Simulation summary

compound & symmetry & case & method & remark & theoretical energy band gap [eV] \\
\hline
Sr2HgGe & Fm-3m & - & hybrid DFT (HSE06) & without spin-orbit coupling & 0.2 \\
AlBr2Cl & Amm2 & - & hybrid DFT (HSE06) & - & 4.3 \\
Hf3NbCN2 & Imm2 & (010)-oriented surface, d_slab = 6.8 Å & hybrid DFT (HSE06) & - & 0.0 \\
LiBa3US6 & R-3c & - & hybrid DFT (HSE06) & - & 2.7 \\